Computed values

With r²SCAN, we obtain for TiVGaC [P-6m2] an average Bader volume of Ti of 9.4 Å³, an average Bader volume of V of 9.7 Å³, an average Bader volume of Ga of 19.6 Å³ and an average Bader volume of C of 11.6 Å³.
With r²SCAN, we obtain for TaNbW2B4 [Pmm2] a Ta 5d PDOS at EF (states/eV/Ta atom) of 0.53, a Nb 4d PDOS at EF (states/eV/Nb atom) of 0.62, a W 5d PDOS at EF (states/eV/W atom) of 0.58 and a B 2p PDOS at EF (states/eV/B atom) of 0.090.
With GGA-PBEsol, we obtain for MgCdSi2P4 [I-4] a low-frequency dielectric constant of 12.
Calculations on a-FePC (atomic ratio Fe:P:C = 75:15:10) with r²SCAN (remark: a learned potential made the glass) yield a specific mass of 7.05 g cm⁻³.
With r2SCAN with HSE06 band edges, we obtain for Li vacancy in K2LiGaF6 [Fm-3m] (in the growth that favours it most) (remark: further charges may be stable) a formation energy (charge +1, Fermi level at VBM) of 1.86 eV, a formation energy (charge 0, Fermi level at VBM) of 1.09 eV and a formation energy (charge -1, Fermi level at VBM) of 3.53 eV.
Calculations on Li2SrBe4O6 [#130] with r2SCAN shifted to the HSE06 gap yield a RI (long-wavelength limit) of 1.69, an optical permittivity ε_opt of 2.86, a refractive index n (λ = 589 nm) of 1.71, a long-wavelength birefringence of 0.002, an optical birefringence at 589 nm of 0.002 and a νd of 71.
Calculations on holes in rhombohedral NdOF [R-3m] with r2SCAN with spin–orbit coupling yield a thermopower at 300 K for a doping level of 1e+18 cm⁻³ of 713 μV K⁻¹, a thermopower at 300 K for a doping level of 1e+19 cm⁻³ of 515 μV K⁻¹, a thermopower at 300 K for a doping level of 1e+20 cm⁻³ of 316 μV K⁻¹ and a thermopower at 300 K for a doping level of 1e+21 cm⁻³ of 122 μV K⁻¹.
Calculations on electron transport in half-Heusler HfIrBi [#216] with r2SCAN with spin–orbit coupling (remark: The undoped crystal's own electrons and holes change the coefficient by 10 μV/K or more up to 10¹⁹ per cm³ at 300 K, up to 10¹⁹ at 600 K and up to 10¹⁹ at 900 K, and the second set's often at heavier doping and lower temperature too. Those values hang on the gap, and on giving electrons and holes the same relaxation time. HSE06 gives these bands no gap) yield a thermopower at 300 K for a doping level of 1e+18 cm⁻³ of -47 μV K⁻¹, a thermopower at 300 K for a doping level of 1e+19 cm⁻³ of -86 μV K⁻¹ and a thermopower at 300 K for a doping level of 1e+20 cm⁻³ of -34 μV K⁻¹.
Calculations on TaWC2 [#44] (at the lattice parameters of TaWN2) with MACE-MPA-0 (machine-learned potential) yield a VRH shear modulus G of 206.6 GPa, an isotropic Young's modulus in the Voigt–Reuss–Hill (VRH) scheme of 548.4 GPa, an isotropic Poisson ratio (VRH) of 0.327, a longitudinal wave speed cL in a polycrystal of 7.181 km s⁻¹, a shear sound speed (polycrystalline) of 3.638 km s⁻¹ and a θD^el of 557.2 K.
With SOGGA, we obtain for In substituting for V in BaVF6 [R-3m] (25% In) a total spin magnetic moment of the cell of 2 μ_B and a largest local spin magnetic moment μ_spin of 0.659 μ_B.
With HSE, we obtain for Y2PtCu [#225] (at the lattice parameters of Y2PtAg) a calculated band gap of 0.0 eV.
With HSE06 with spin–orbit coupling, we obtain for electrons in PtSe2 [R-3m] a thermopower at 900 K for a doping level of 1e+18 cm⁻³ of -189 μV K⁻¹, a thermopower at 900 K for a doping level of 1e+19 cm⁻³ of -296 μV K⁻¹, a thermopower at 900 K for a doping level of 1e+20 cm⁻³ of -320 μV K⁻¹ and a thermopower at 900 K for a doping level of 1e+21 cm⁻³ of -148 μV K⁻¹.
Calculations on GaAl(PO4)2 [C2] with r²SCAN yield a maximum thickness-shear-mode (TSM) coupling coefficient k² of 4.6 %, a maximum effective transverse piezoelectric coefficient e31,f of 0.31 C/m2 and a maximum harvesting FOM (e31,f)²/(ε_0ε_r) of 2.4 GPa.
Calculations on Ca2(BO3)Cl [P21/c] (at 300 K) with r²SCAN yield a frequency below which phonons contribute 50% of κL of 70 1/cm and a frequency below which phonons contribute 90% of κL of 176 1/cm.
With r²SCAN, we obtain for Fe3Co3Cu4 [P3m1] a magnetization M of 1.4 μ_B/atom.
With HSE06 with spin–orbit coupling, we obtain for holes in CsLaCdTe3 [#63] a thermopower at 900 K for a doping level of 1e+18 cm⁻³ of 651 μV K⁻¹, a thermopower at 900 K for a doping level of 1e+19 cm⁻³ of 454 μV K⁻¹, a thermopower at 900 K for a doping level of 1e+20 cm⁻³ of 262 μV K⁻¹ and a thermopower at 900 K for a doping level of 1e+21 cm⁻³ of 100 μV K⁻¹.